YMg<sub>6</sub>Zn<sub>6</sub> (Immm) / DFT-r2SCAN / shear modulus 47.0 GPa / E 113 GPa / Poisson coefficient 0.20 / D<sub>calc</sub> 4.40 g/cm³ / bulk modulus 61.8 GPa / A<sub>U</sub> 0.10
Sr<sub>3</sub>Zn<sub>2</sub> (P4/mbm) / DFT-r2SCAN / shear modulus 8.1 GPa / E 21.6 GPa / Poisson coefficient 0.34 / D<sub>calc</sub> 3.72 g/cm³ / bulk modulus 22.3 GPa / A<sub>U</sub> 6.3
CuOsO<sub>3</sub> (C2/m) / r2SCAN+U / shear modulus 15 GPa / E 44 GPa
Cs<sub>4</sub>CdSb<sub>2</sub>Cl<sub>12</sub> (R-3m) / r2SCAN+rVV10 / shear modulus 9.4 GPa / E 24.0 GPa / Poisson coefficient 0.28 / D<sub>calc</sub> 3.66 g/cm³ / bulk modulus 18.4 GPa / A<sub>U</sub> 0.09
Y<sub>2</sub>Pd<sub>3</sub>Al (P6<sub>3</sub>/mmc) / DFT-r2SCAN / shear modulus 45.1 GPa / E 120 GPa / Poisson coefficient 0.33 / D<sub>calc</sub> 7.76 g/cm³ / bulk modulus 116 GPa / A<sub>U</sub> 1.4
Y<sub>4</sub>PtAg<sub>3</sub> (Pmm2) / DFT-r2SCAN / shear modulus 14.2 GPa / E 40.0 GPa / Poisson coefficient 0.41 / D<sub>calc</sub> 7.57 g/cm³ / bulk modulus 74.6 GPa / A<sub>U</sub> 13
BaLaH<sub>2</sub>OCl (P4/nmm) / r2SCAN+rVV10 / shear modulus 33 GPa / E 82 GPa
AgCd2InSe4 (I-42m) / r2SCAN+rVV10 / shear modulus 13.4 GPa / E 37.2 GPa / Poisson coefficient 0.39 / D<sub>calc</sub> 5.66 g/cm³ / bulk modulus 54.0 GPa / A<sub>U</sub> 1.2
Sr<sub>3</sub>Ti<sub>2</sub>NbO<sub>9</sub> (P-3m1) / r2SCAN+U / shear modulus 111 GPa / E 278 GPa / Poisson coefficient 0.25 / D<sub>calc</sub> 5.33 g/cm³ / bulk modulus 186 GPa / A<sub>U</sub> 0.05
Ca<sub>3</sub>Hg<sub>2</sub> (P4/mbm) / DFT-r2SCAN / shear modulus 11.0 GPa / E 29.9 GPa / Poisson coefficient 0.36 / D<sub>calc</sub> 5.74 g/cm³ / bulk modulus 34.4 GPa / A<sub>U</sub> 1.6
rhombohedral calcium monouranate / DFT-r2SCAN / shear modulus 66.9 GPa / E 175 GPa / Poisson coefficient 0.31 / D<sub>calc</sub> 7.44 g/cm³ / bulk modulus 154 GPa / A<sub>U</sub> 0.83; vs expt.: density 7.45 g/cm³
Sc<sub>4</sub>CuAl (Cm) / DFT-r2SCAN / shear modulus 39.7 GPa / E 100 GPa / Poisson coefficient 0.26 / D<sub>calc</sub> 3.55 g/cm³ / bulk modulus 69.2 GPa / A<sub>U</sub> 0.19
CrCoB<sub>3</sub> (Cmcm) / DFT-r2SCAN / shear modulus 187 GPa / E 453 GPa
Zr5Fe4Ru (P4/mmm) / DFT-r2SCAN / shear modulus 63.8 GPa / E 166 GPa / Poisson coefficient 0.30 / D<sub>calc</sub> 7.90 g/cm³ / bulk modulus 140 GPa / A<sub>U</sub> 0.96
zirconium(III) nitride (ZrN) (P6<sub>3</sub>/mmc) / r2SCAN+rVV10 / shear modulus 161 GPa / E 403 GPa; vs expt.: ZrN (cubic rocksalt, Fm-3m): shear modulus 157 GPa; ZrN (fcc, Fm-3m): Young's modulus 510 GPa
TiNb<sub>3</sub>O<sub>6</sub> (R-3) / r2SCAN+U+rVV10 / shear modulus 79 GPa / E 205 GPa